{"compound": "kesterite Cu2ZnSiSe4", "method": "r2SCAN shifted to the HSE06 gap", "calculated absorption onset energy minus bandgap [eV]": 0.08, "direct absorption onset at α = 10 μm⁻¹ [eV]": 2.86, "α_dir(589 nm) [per μm]": 2.4, "ideal solar cell efficiency for a 0.5 μm thick absorber with direct absorption only [%]": 21.7}
{"compound": "CsCoScSe3", "space_group": "Cmcm, orthorhombic", "system": "absolute temperature 300 K", "method": "r2SCAN+rVV10", "50% quantile of the κL-weighted phonon frequency distribution for a 100 nm grain size [cm-1]": 61, "90% quantile of the κL-weighted phonon frequency distribution for a 100 nm grain size [cm-1]": 191}
{"compound": "PbAcO2Br", "space_group": "I4mm", "method": "r2SCAN+rVV10", "ΔHf [eV atom⁻¹]": -2.50}
{"compound": "Am(CN2)Cl", "space_group": "P21/m, monoclinic", "method": "r2SCAN", "magnetic moment [μB/atom]": 1.20}
{"compound": "Fe3Pd4Au", "space_group": "Pmma, orthorhombic", "method": "r2SCAN + spin-orbit coupling", "Au orbital moment for magnetization along the a axis [μB]": 0.029, "m_orb(Au) for M ∥ b [μB]": 0.032}
{"compound": "YMgPd6", "space_group": "P4/mmm", "method": "PBEsol", "lowest ω_opt(Γ) (< 0 if imaginary) [cm-1]": 96.42, "ρab (phonon-limited, 300 K) [μΩ cm]": 16.88, "phonon resistivity ρph parallel to c at T = 300 K [μΩ cm]": 16.54, "electron-phonon coupling constant λ": 0.315, "electron mean free path at 300 K [nm]": 8.914}
{"compound": "galena (PbS)", "space_group": "Fm-3m, cubic", "method": "PBE", "B0 [GPa]": 53, "experiment": "bulk modulus 58.6 GPa (galena, 298 K, adiabatic, from single-crystal constants)"}
{"compound": "Mg5Pt6Ga", "space_group": "Immm, orthorhombic", "method": "r2SCAN", "C_abs/V of a small sphere in water (400–700 nm) [μm²/μm³]": 19, "C_abs/V of a small sphere in water (700–1350 nm) [μm²/μm³]": 5.1}
{"compound": "glassy Co49Fe33Nb18", "method": "r2SCAN", "remark": "a learned potential made the glass", "mass per unit volume [g cm⁻³]": 8.49}
{"compound": "Bi2Te2Se", "space_group": "P21/m, monoclinic", "method": "r2SCAN + spin-orbit coupling", "remark": "The undoped crystal's own electrons and holes change the coefficient by 10 μV/K or more up to 10¹⁹ per cm³ at 300 K, up to 10²⁰ at 600 K and up to 10²¹ at 900 K, and the second set's often at heavier doping and lower temperature too. Those values, of which some even have their sign reversed, hang on the gap, and on giving electrons and holes the same relaxation time. r2SCAN usually makes a gap too narrow. HSE06 gives these bands a gap of 0.17 eV", "undoped σ/τ along the least conducting axis at 300 K [×10¹⁸ per Ω m s]": 0.27, "undoped σ/τ along the least conducting axis at 600 K [×10¹⁸ per Ω m s]": 1.7, "undoped σ/τ along the least conducting axis at 900 K [×10¹⁸ per Ω m s]": 3.5}
{"compound": "KTh2Se6", "space_group": "Immm, orthorhombic", "method": "r2SCAN+rVV10", "electronic DOS at the Fermi energy [per eV per atom]": 0.080}
{"compound": "Mg2PdSi", "space_group": "P63/mmc", "method": "r2SCAN", "perceptual lightness L*": 78, "a* value": -1, "CIE 1976 b* coordinate": 3, "CIELAB chroma C*": 3}
{"compound": "Ru(0001) on GeO2(101) (rutile structure)", "method": "r2SCAN+rVV10", "equilibrium interfacial distance d0 [Å]": 1.50}
{"compound": "FeVO3", "space_group": "P21/c, monoclinic", "method": "HSE06", "calculated lowest direct bandgap [eV]": 2.02}
{"compound": "CsCuF4", "space_group": "I4/mcm, tetragonal", "method": "r2SCAN", "ΔE_hull [meV/atom]": 62, "cohesive energy per atom [eV atom⁻¹]": 3.49, "theoretical density [g cm⁻³]": 3.84}
{"compound": "Y2ScIn3Se6", "space_group": "C2/m, monoclinic", "method": "r2SCAN+rVV10", "remark": "without LO-TO splitting", "highest-frequency Γ mode without LO–TO splitting [cm-1]": 231}
{"compound": "Sc4AuSiC2", "space_group": "P-6m2, hexagonal", "method": "r2SCAN", "atomic volume [Å³ per atom]": 16.5}
{"compound": "Cs2AgTaTe4", "space_group": "Fddd, orthorhombic", "system": "start: r²SCAN", "method": "G0W0@r2SCAN", "minimum direct G0W0 band gap (r2SCAN starting point) [eV]": 2.92, "lowest direct bandgap relative to the fundamental bandgap (one-shot GW from r2SCAN) [eV]": 0.17}
{"compound": "Ba4PtTi2O10", "space_group": "Cmce, orthorhombic", "system": "interstitial H (H_i)", "method": "r2SCAN with HSE06 band edges", "emission linewidth at 300 K for hole capture by the 0 charge state [eV]": 0.72}
{"compound": "Zr2MnCu", "space_group": "Immm, orthorhombic", "system": "(001) biaxial strain, ε = +3%", "method": "SG4", "calculated energy gap [eV]": 0.00}
{"compound": "Fe3Al2Si3O12", "space_group": "Ia-3d", "method": "HSEsol", "spin magnetic moment μS on the iron atom [μB]": 3.56}
{"compound": "Al(SeO4)F", "space_group": "C2/c, monoclinic", "method": "r2SCAN", "C46 [GPa]": 3.9}
{"compound": "Ba12RhPd5", "space_group": "C2/m", "method": "r2SCAN+rVV10", "barium 5p occupation number per atom": 6.0, "barium 5p band centre (filled states only, Fermi level at zero) [eV]": -14.12, "rhodium 4d occupation number per atom": 9.1, "rhodium 4d band centre (filled states only, Fermi level at zero) [eV]": -1.73, "palladium 4d occupation number per atom": 9.7, "palladium 4d band centre (filled states only, Fermi level at zero) [eV]": -2.88}
{"compound": "Sc5HfC4", "space_group": "C2/m, monoclinic", "method": "r2SCAN", "net μ_spin (SOC) [μB per formula unit]": 1.09}
{"compound": "Y5PtCu4", "space_group": "P4/mmm", "method": "r2SCAN", "Im ε_inter at ħω = 0.5 eV": 52, "Im ε_inter at ħω = 0.75 eV": 49, "Im ε_inter at ħω = 1 eV": 25, "Im ε_inter at ħω = 1.25 eV": 14, "Im ε_inter at ħω = 1.5 eV": 9.2, "Im ε_inter at ħω = 2 eV": 5.9}
{"compound": "Cu5Si", "space_group": "P-62m", "method": "HISS+SOC", "calculated energy gap [eV]": 0.00}
{"compound": "Ce2Ir5B2", "space_group": "R-3m", "method": "r2SCAN", "unscreened free-electron (Drude) plasma energy [eV]": 1.68, "minimum Drude plasma frequency over polarization directions [eV]": 1.60, "lowest plasmon energy [eV]": 13.99, "solar energy absorption of an opaque layer [%]": 40, "visible light transmittance of a 10 nm film [%]": 15, "width of the hyperbolic region [eV]": 0.00}
{"compound": "Ba2NdSbO6", "space_group": "R-3, rhombohedral", "system": "O vacancy (VO)", "method": "HSE06", "remark": "further charges may be stable; 4f levels left out", "(0/2+) defect level above the top of the valence band [eV]": 2.89, "(0/2+) defect level below the bottom of the conduction band [eV]": 2.84}
{"compound": "LaSc2Pd9", "space_group": "P4/mmm", "method": "r2SCAN", "lanthanum 5d occupation number per atom": 2.2, "lanthanum 5d band centre (filled states only, Fermi level at zero) [eV]": -2.96, "lanthanum 4f occupation number per atom": 0.3, "lanthanum 4f band centre (filled states only, Fermi level at zero) [eV]": -2.47, "scandium 3d occupation number per atom": 1.7, "scandium 3d band centre (filled states only, Fermi level at zero) [eV]": -2.57}
{"compound": "Mg3ZnO2(NO3)(OH)3", "space_group": "P21, monoclinic", "method": "r2SCAN+rVV10", "atomic volume [Å³ per atom]": 9.4}
{"compound": "Mg2C3", "space_group": "C2/m, monoclinic", "method": "r2SCAN with HSE06 band edges", "p-type pinning level above the valence band edge [eV]": 0.30, "n-type pinning energy below the conduction band minimum [eV]": 0.10}
{"compound": "Hf4GePN2", "space_group": "P-6m2, hexagonal", "method": "r2SCAN", "average Bader volume of Hf [Å3]": 12.8, "average Bader volume of Ge [Å3]": 23.1, "average Bader volume of P [Å3]": 20.3, "average Bader volume of N [Å3]": 12.4}